When 1L α-In2Se3 (octahedral In down) contacted by Au(111) is calculated with r2SCAN+rVV10, the unrelaxed work of separation is 0.713 J/m², the spacing is 2.588 Å, the work function of the contact is 5.176 eV and the change of vacuum level on adding the sheet is -1.286 eV. We ran r2SCAN+rVV10 on 1L SnS contacted by HfTe2 and found that its unrelaxed work of separation is 0.301 J/m², its spacing is 3.37 Å, its work function of the contact is 4.87 eV and its change of vacuum level on adding the sheet is -0.112 eV. We ran r2SCAN+rVV10 on 1L SnS contacted by ZrTe2 and found that its unrelaxed work of separation is 0.315 J/m², its spacing is 3.324 Å, its work function of the contact is 5.019 eV and its change of vacuum level on adding the sheet is -0.223 eV. We ran r2SCAN+rVV10 on monolayer ZrSe2 on As(0001) and found that its unrelaxed work of separation is 0.391 J/m², its spacing is 2.742 Å, its work function of the contact is 4.543 eV and its change of vacuum level on adding the sheet is 0.591 eV. When 1L PdSe2 contacted by RhTe2 is calculated with r2SCAN+rVV10, the unrelaxed work of separation is 0.330 J/m², the spacing is 3.09 Å and the work function of the contact is 5.18 eV. When 1L WSe2 contacted by Ru(10-11) is calculated with r2SCAN+rVV10, the unrelaxed work of separation is 1.30 J/m², the spacing is 2.30 Å, the work function of the contact is 5.04 eV and the change of vacuum level on adding the sheet is -0.713 eV.